Calculated properties

Task: estimate the r2SCAN meta-GGA result for Ca<sub>2</sub>TaWN<sub>5</sub> in No. 36.
Answer: total-energy difference E(nonpolar reference) − E(polar) 335 meV per atom

Task: estimate the r2SCAN shifted to the HSE06 gap result for Hf<sub>2</sub>N<sub>2</sub>Se in No. 194.
Answer: computed blueshift of the absorption onset from the bandgap 2.09 eV, direct-transition absorption onset at α = 10 × 10⁴ cm⁻¹ 3.72 eV, α<sub>direct</sub> at λ = 589 nm 0.00 per μm and ideal PCE at 0.5 μm absorber thickness (direct transitions only) 0.7 %

Task: estimate the r2SCAN meta-GGA result for Y6PdAs2Se3 in C2/m.
Answer: bulk modulus K 77 GPa

Task: estimate the DFT (PBEsol) result for Ta<sub>4</sub>P<sub>5</sub> in No. 87.
Answer: formation energy per atom -0.59 eV atom⁻¹

Q: What does r2SCAN+rVV10 and r2SCAN give for Ba<sub>4</sub>In<sub>2</sub>Te<sub>2</sub>S<sub>5</sub> in No. 127?
A: The Fröhlich α (holes) is 2.01, the stabilisation energy of the hole polaron is 54 meV, the polaron-renormalised hole mass is 1.1 m₀ and the average LO phonon energy is 26 meV.

Q: What does r2SCAN + SOC give for holes in the valence band of LaTe<sub>3</sub> in No. 63 (remark: The undoped crystal's own electrons and holes change the coefficient by 10 μV/K or more up to 10²¹ per cm³ at 300 K, up to 10²¹ at 600 K and up to 10²¹ at 900 K, and the second set's often at heavier doping and lower temperature too. Those values, of which some even have their sign reversed, hang on the overlap, and on giving electrons and holes the same relaxation time. r2SCAN can close a real gap. HSE06 gives these bands no gap)?
A: The thermoelectric power at 600 K and a carrier density of 1e+18 cm⁻³ is -4 μV K⁻¹.

Q: What does r2SCAN+rVV10 give for Cs2ScGaSe4 in Fddd?
A: The number of electrons in occupied 5p states per Cs atom is 6.0, the centroid of the occupied Cs 5p PDOS (E<sub>VBM</sub> = 0) is -7.94 eV, the number of electrons in occupied 3d states per Sc atom is 1.7, the number of electrons in occupied 4s states per Ga atom is 1.0, the centroid of the occupied Ga 4s PDOS (E<sub>VBM</sub> = 0) is -6.90 eV and the number of electrons in occupied 4p states per Ga atom is 1.8.

Task: estimate the HSE06 hybrid DFT result for LiBaB9O15 in R3c.
Answer: high-frequency dielectric constant 2.35, refractive index (RI) 1.53, linear birefringence 0.017, below-bandgap Fresnel reflectance 0.044 and electronic polarizability volume 22.1 Å³ per formula unit

Q: What does RPA@PBEsol give for Cr<sub>3</sub>Pt in No. 221 (remark: doubtful: it includes the strain energy of another functional's geometry)?
A: The formation energy per atom is -0.02 eV atom⁻¹.

Q: What does r2SCAN meta-GGA give for cubic perovskite BaZrO<sub>3</sub>?
A: The wavenumber of the most intense infrared band is 198 cm-1, the intensity of the strongest IR band is 3335 km/mol, the total intensity of the IR-active modes is 6862 km/mol and the ω<sub>LO</sub>,max is 691 cm-1.

Task: estimate the r2SCAN meta-GGA result for Al2S3 in I41/amd (at 600 K).
Answer: median MFP of heat-carrying phonons 31 nm, median phonon group velocity (heat-carrying modes) 4.1 km s⁻¹ and median τ<sub>ph</sub> (heat carriers) 6.3 ps

Task: estimate the r2SCAN meta-GGA result for Au3AlBi2 in Pm, monoclinic.
Answer: volume per atom 22.1 Å³/atom

Q: What does HSE06 hybrid DFT give for Sr3BiFe2O9 in P-3m1?
A: The max abs(m) in Fe atomic spheres is 3.77 μ_B.

Q: What does r2SCAN+rVV10 give for BaSrMgSb2 in Cmc21 (at 600 K)?
A: The cubic anharmonicity of the forces at classical thermal amplitudes as a percentage of the harmonic term is 26, the four-phonon scattering as a percentage of all scattering of heat-carrying phonons is 15 and the percentage contribution of tunneling to thermal conductivity is 12.

Q: What does r2SCAN meta-GGA give for Cs<sub>2</sub>SrCd<sub>2</sub>O<sub>4</sub> in No. 12?
A: The principal EFG component V<sub>zz</sub> at the Cs site is -14.0 ×10²¹ V/m², the asymmetry parameter of the electric field gradient at Cs is 0.65, the modulus of the cesium nuclear quadrupole coupling e²Qq/h is 1.16 MHz, the highest pure quadrupole resonance frequency of cesium is 0.238 MHz, the principal EFG component V<sub>zz</sub> at the Sr site is 6.48 ×10²¹ V/m² and the asymmetry parameter of the electric field gradient at Sr is 0.41.

Task: estimate the PBEsol + SOC result for half-Heusler ZrRuSb.
Answer: T<sub>c</sub> (μ* = 0.10) 7.8 K and T<sub>c</sub> (μ* = 0.16) 4.5 K

Task: estimate the r2SCAN+rVV10 with HSE06 band edges result for Fm-3m Au(100)/P6<sub>3</sub>/mmc CaIn<sub>2</sub>P<sub>2</sub>(0001), lattice match 2 (remark: this method failed a lab check: a barrier's change between two metals on one substrate).
Answer: Φ<sub>Bn</sub> 1.12 eV and Φ<sub>Bp</sub> 0.0179 eV

Task: estimate the r2SCAN shifted to the HSE06 gap result for InO(OH) in Pmn21.
Answer: refractive index extrapolated to infinite wavelength 1.89, high-frequency dielectric constant 3.56, refractive index at 589 nm 1.93, static electronic birefringence 0.011, optical birefringence at 589 nm 0.012 and Abbe number 31

Task: estimate the DFT-LDA result for ordered GaP<sub>0.5</sub>Sb<sub>0.5</sub> in No. 160 (under uniaxial strain of +1.2% in the [0001] direction).
Answer: D(E) averaged from about 0.2 eV below to about 0.2 eV above E<sub>F</sub> 0.047 states/eV per atom

Task: estimate the r2SCAN meta-GGA result for Sc<sub>5</sub>Cu<sub>2</sub>Sb in No. 140.
Answer: ratio of absorption cross-section to particle volume for a small sphere suspended in water at wavelengths of 400 to 700 nm 22 μm²/μm³ and ratio of absorption cross-section to particle volume for a small sphere suspended in water at wavelengths of 700 to 1350 nm 6.8 μm²/μm³

Q: What does r2SCAN + SOC give for Ag2SiTe3 in Cc (remark: The undoped crystal's own electrons and holes change the coefficient by 10 μV/K or more up to 10¹⁸ per cm³ at 600 K and up to 10¹⁹ at 900 K, and the second set's often at heavier doping and lower temperature too. Those values hang on the gap, and on giving electrons and holes the same relaxation time. r2SCAN usually makes a gap too narrow. HSE06 gives these bands a gap of 0.94 eV)?
A: The intrinsic Seebeck coefficient along the least conductive principal axis at 300 K is -771 μV K⁻¹, the intrinsic Seebeck coefficient along the least conductive principal axis at 600 K is -282 μV K⁻¹ and the intrinsic Seebeck coefficient along the least conductive principal axis at 900 K is -115 μV K⁻¹.

Task: estimate the r2SCAN meta-GGA result for scheelite CaWO<sub>4</sub>.
Answer: average on-site force constant of Ca 107 N/m, average on-site force constant of W 993 N/m and average on-site force constant of O 271 N/m

Task: estimate the r2SCAN+rVV10 shifted to the HSE06 gap result for FrLuPo<sub>2</sub> in No. 166.
Answer: computed blueshift of the absorption onset from the bandgap 0.39 eV, direct-transition absorption onset at α = 10 × 10⁴ cm⁻¹ 2.59 eV, α<sub>direct</sub> at λ = 589 nm 2.3 per μm and ideal PCE at 0.5 μm absorber thickness (direct transitions only) 22.5 %

Q: What does DFT (PBEsol) give for a (11-20) slab of CuAlF<sub>6</sub> in No. 148 (9.7 Å thick)?
A: The largest local magnetic moment (spin contribution) is 1.091 μ_B.

Task: estimate the HSE06 hybrid DFT result for a Be substitutional on Al in amorphous O<sub>0.6</sub>Al<sub>0.4</sub> (mean across sites) (remark: this method missed its lab check; a learned potential made the glass; only 3 of 6 sites gave a value).
Answer: vertical level position in the gap measured from E<sub>V</sub>, charge change 0 to -1 2.49 eV and E<sub>C</sub> − E<sub>t</sub>, vertical transition 0 → -1 2.93 eV

Task: estimate the MACE-MPA-0 (machine-learned potential) result for Fe<sub>5</sub>Co<sub>5</sub>PtNi in No. 44.
Answer: volume per atom 12.0 Å³/atom

Q: What does r2SCAN meta-GGA give for Sr<sub>5</sub>Cu<sub>2</sub>In in No. 140?
A: The closest Cu–Cu contact distance is 2.44 angstrom, the Sr–Cu nearest-neighbor distance is 3.26 angstrom and the Sr–In nearest-neighbor distance is 3.56 angstrom.

Task: estimate the r2SCAN+rVV10 with HSE06 band edges result for a S substitutional on O in Te<sub>4</sub>O<sub>9</sub> in No. 148 (on the 18f position with (x, y, z) = (0.03, 0.18, 0.9)) (remark: further charges may be stable).
Answer: ZPL energy for electron capture by the +4 charge state 2.01 eV and classical electron capture barrier for charge state +4 0.10 eV

Task: estimate the DFT (PBEsol) result for CaAgBi in No. 186.
Answer: computed energy gap 0.00 eV

Q: What does r2SCAN+rVV10 give for La<sub>2</sub>BiS in No. 166?
A: The real part of the dielectric function at 633 nm is 6.7 and the imaginary part of the relative permittivity at 633 nm is 5.5.

Task: estimate the HSE06+D3(BJ) result for NbVS<sub>5</sub> in No. 11 (remark: doubtful: it includes the strain energy of another functional's geometry).
Answer: formation energy per atom -1.06 eV atom⁻¹

Q: What does r2SCAN meta-GGA give for LaInSn<sub>6</sub> in No. 123?
A: The absorptive part of the interband relative permittivity at 0.5 eV is 158, the absorptive part of the interband relative permittivity at 0.75 eV is 97, the absorptive part of the interband relative permittivity at 1 eV is 79, the absorptive part of the interband relative permittivity at 1.25 eV is 66, the absorptive part of the interband relative permittivity at 1.5 eV is 43 and the absorptive part of the interband relative permittivity at 2 eV is 26.